Calculated properties

CsBaI3 (Pm-3m) was studied in PET-OMat-S (machine-learned potential), where its cell volume V equals 313.2 Å³ and its number of formula units Z equals 1.

Ag₂CdGeSTe₃ (#40) was studied in r2SCAN, where its cell volume V (32 atoms) equals 953.6 Å³ and its volume per atom equals 29.80 Å³.

Within r²SCAN+rVV10, CaN₂Si (#122) is found to have a cell volume V (16 atoms) of 190.1 Å³ and a volume per atom of 11.88 Å³.

Within SevenNet-0 (machine-learned potential), the Rh-Pd-Ag compound RhPdAg₄ (#47) is found to have a cell volume V of 101.5 Å³, a number of atoms in the cell of 6 and a volume per atom of 16.91 Å³.

Within PBEsol, Rb2Tl8S5 (I422) is found to have a cell volume V (Z = 2) of 882.3 Å³.

Ge₂₈Sb₃ (#160) was studied in r²SCAN+rVV10, where its cell volume V (hexagonal axes, Z = 3) equals 2194 Å³.

Within PBEsol, the Zn-Ni-Au-Ga compound Zn₄NiAuGa₂ (#123) is found to have a cell volume V (Z = 1) of 117.3 Å³.

Within MACE-MPA-0 (machine-learned potential), HfB (hafnium boride) (#11) is found to have a cell volume V of 50.91 Å³ and a number of atoms in the cell of 4.

Within r2SCAN, Li₁₇Zr₉N₁₇ (lithium zirconium nitride) (#156) is found to have a cell volume V (Z = 1) of 454.5 Å³ and a volume per atom of 10.57 Å³.

the K-Zn-Bi compound K₄ZnBi₂ (#166) was studied in PBE, where its cell volume V (hexagonal axes, 21 atoms) equals 971.2 Å³.

Y₂NiP₂ (yttrium nickel phosphide) (#194) was studied in r2SCAN, where its cell volume V (Z = 2) equals 191.2 Å³.

Ca₃Lu₄O₉ (calcium lutetium oxide) (#12) was studied in r2SCAN, where its cell volume V equals 430.1 Å³ and its number of formula units Z equals 2.

In5PAs2Sb2 (Imm2) was studied in HSE06, where its cell volume V equals 606.8 Å³ and its number of atoms in the cell equals 20.

Within r2SCAN, the Ta-Re-Ga compound TaRe₂₄Ga₄ (#217) is found to have a cell volume V (58 atoms) of 875.2 Å³.

Within PBE+D3, tetragonal KN₃ (#140) is found to have a cell volume V of 263.7 Å³ and a number of formula units Z of 4.

Lu4CGa2 (I4/mmm) was studied in PBEsol, where its cell volume V (Z = 2) equals 298.2 Å³.

K₂ZnSnTe₄ (potassium zinc tin telluride) (#121) was studied in r²SCAN+rVV10, where its cell volume V (Z = 2) equals 522.1 Å³.

Within PBE+U, La₂YMn₂O₇ (lanthanum yttrium manganese oxide) (#63) is found to have a cell volume V (48 atoms) of 661.0 Å³.

ScOsO₄ (scandium osmium oxide) (#18) was studied in r2SCAN, where its cell volume V equals 135.1 Å³ and its number of atoms in the cell equals 12.

Within HISS+SOC, AlAsSSe₃ (#1) is found to have a cell volume V (Z = 1) of 161.7 Å³ and a volume per atom of 26.94 Å³.

the Sc-Hf-Zr compound Sc₃HfZr (#12) was studied in r2SCAN, where its cell volume V (20 atoms) equals 478.0 Å³.

Within r2SCAN, Sc₂RhO₅ (scandium rhodium oxide) (#12) is found to have a cell volume V of 368.0 Å³ and a number of atoms in the cell of 32.

Within HSEsol, V₂C (vanadium carbide) (#164) is found to have a cell volume V (3 atoms) of 30.86 Å³ and a volume per atom of 10.29 Å³.

Within PBEsol, Mg4TeSSe2 (P2/m) is found to have a cell volume V of 167.4 Å³ and a number of formula units Z of 1.

Within PBE, La₂FeScO₆ (lanthanum iron scandium oxide) (#123) (remark: doubtful: the cells may be in different spin or electronic states, so their differences needn't come from the stated change) is found to have a cell volume V (10 atoms) of 123.1 Å³ and a volume per atom of 12.31 Å³.

Within PBE, the W-Al compound WAl (#65) is found to have a cell volume V (4 atoms) of 61.81 Å³ and a volume per atom of 15.45 Å³.

Within PBEsol, Zn3SSeTe (Imm2) is found to have a cell volume V (Z = 2) of 276.4 Å³ and a volume per atom of 23.03 Å³.

As₂Pd₃Se₄ (#15) was studied in r²SCAN+rVV10, where its cell volume V equals 771.1 Å³ and its number of formula units Z equals 4.

Within r2SCAN, KOs2S6 (Fd-3m) is found to have a cell volume V of 1710 Å³, a number of formula units Z of 8 and a volume per atom of 23.75 Å³.

RbScO₂ (rubidium scandium oxide) (#194) was studied in r2SCAN, where its cell volume V equals 116.9 Å³ and its number of atoms in the cell equals 8.

NaMnVO₄ (sodium manganese vanadium oxide) (#62) was studied in PBE+U, where its cell volume V (28 atoms) equals 364.6 Å³.

ZrAl3-type Pd₃Tl (#139) was studied in PBEsol, where its cell volume V equals 257.7 Å³, its number of atoms in the cell equals 16 and its volume per atom equals 16.11 Å³.